HfZr6TiN8 (space group P2/m) by DFT (PBEsol) → volume of the conventional unit cell (16 atoms) 183.4 Å³
InAlTeS2 (space group Cm) by r2SCAN+D3(BJ)-ATM → volume of the unit cell 512.5 Å³, number of atoms in the cell 20
rutile NbO2 (space group P42/mnm) by r2SCAN meta-GGA → cell volume 70.62 Å³, number of formula units Z 2, volume per atom 11.77 Å³
Ge2 Mo1 O6 (space group C2/m, monoclinic) by r2SCAN+rVV10 → unit cell volume (36 atoms) 355.0 Å³
Si3Ge3N8 (space group Pm) by PET-OMat-S (machine-learned potential) → cell volume 162.7 Å³, number of formula units Z 1, volume per atom 11.62 Å³
Al1 Os2 V1 (space group Fm-3m, cubic) by r2SCAN meta-GGA → unit cell volume (16 atoms) 215.7 Å³
lead metastannate (space group R3m, rhombohedral) by PET-OMat-S (machine-learned potential) → volume of the conventional unit cell (hexagonal axes, 15 atoms) 216.4 Å³
As1 Cu4 La2 P2 (space group C2221, orthorhombic) by PET-OMat-S (machine-learned potential) → conventional cell volume 661.6 Å³, number of atoms in the cell 36, volume per atom 18.38 Å³
Cd4 S5 Se1 Zn2 (space group P1, triclinic) by PET-OMAD-S (machine-learned potential) → unit cell volume (Z = 1) 279.0 Å³
Br1 Ce1 Cs2 I5 (space group Cm, monoclinic) by MACE-MPA-0+D3(BJ) (machine-learned potential) → volume of the conventional unit cell (18 atoms) 807.6 Å³
Ag2 Al1 B1 Se4 (space group I-4, tetragonal) by DFT (PBEsol) → unit-cell volume (Z = 2) 341.1 Å³
HfSiO4 (space group R-3m) by MACE-MPA-0 (machine-learned potential) → unit cell volume (hexagonal axes, Z = 6) 843.3 Å³, volume per atom 23.42 Å³
B1 Si1 U1 (space group Pnma, orthorhombic) by r2SCAN meta-GGA → unit cell volume (12 atoms) 179.4 Å³
Ni1 Rh2 (space group Immm, orthorhombic) by MACE-MPA-0 (machine-learned potential) → cell volume V 79.59 Å³, number of formula units Z 2
Al3 Si1 Y4 (space group Imm2, orthorhombic) by r2SCAN meta-GGA → volume of the conventional unit cell (Z = 2) 386.9 Å³, volume per atom 24.18 Å³
Gd2 O9 Sr1 Ta2 (space group Cmc21, orthorhombic) by PBE+U → volume of the unit cell (Z = 4) 789.6 Å³, volume per atom 14.10 Å³
ScAgIn (space group Amm2) by PET-OMat-S (machine-learned potential) → volume of the conventional unit cell (6 atoms) 127.6 Å³
K2 Ni1 O2 (space group I4/mmm, tetragonal) by r2SCAN meta-GGA → cell volume V 196.4 Å³, number of atoms in the cell 10
In2 Mg1 Sr1 (space group Fm-3m, cubic) by r2SCAN+D3(BJ) → cell volume 431.0 Å³, number of atoms in the cell 16, volume per atom 26.94 Å³
Cu2 Hg1 S1 Si1 Te3 (space group Pc, monoclinic) by DFT (PBEsol) → unit cell volume 400.9 Å³, number of atoms in the cell 16
LiBi (space group P4/mmm) by r2SCAN meta-GGA → unit cell volume (2 atoms) 47.80 Å³
Fe1 In1 O5 Pt1 (space group Cc, monoclinic) by r2SCAN+U → unit cell volume (32 atoms) 353.6 Å³, volume per atom 11.05 Å³
Pt15AlSn4 (space group P4/mmm) by r2SCAN meta-GGA → cell volume 319.8 Å³, number of atoms in the cell 20
tin disulfide (space group Fd-3m, cubic) by PET-OMat-S+D3(BJ) (machine-learned potential) → cell volume 1104 Å³, number of formula units Z 16
Fe2 Nb2 Pd1 Ti1 (space group I4mm, tetragonal) by r2SCAN meta-GGA → unit cell volume (24 atoms) 344.6 Å³, volume per atom 14.36 Å³
Ag4 Au2 Ca1 Sr1 Y4 (space group Imm2, orthorhombic) by optB88-vdW → cell volume 579.0 Å³, number of formula units Z 2
Ag1 Cl8 Cs3 Cu2 (space group C2/m, monoclinic) by r2SCAN+rVV10 → conventional cell volume (Z = 4) 1631 Å³
Hf2 Mo1 N3 (space group Immm, orthorhombic) by r2SCAN meta-GGA → cell volume V (Z = 2) 133.8 Å³
Nb1 O4 Ta1 (space group Cmmm, orthorhombic) by PET-OMat-S (machine-learned potential) → volume of the conventional unit cell 146.0 Å³, number of formula units Z 2
Mg1 Pd2 Sc3 (space group P4/mmm, tetragonal) by MACE-MPA-0 (machine-learned potential) → unit-cell volume (6 atoms) 118.1 Å³
Cr1 Nb1 P2 W2 (space group P4mm, tetragonal) by PET-OMat-S (machine-learned potential) → volume of the unit cell 87.17 Å³, number of atoms in the cell 6
lithium periodate (space group P2/c, monoclinic) by r2SCAN meta-GGA → unit cell volume (Z = 2) 134.0 Å³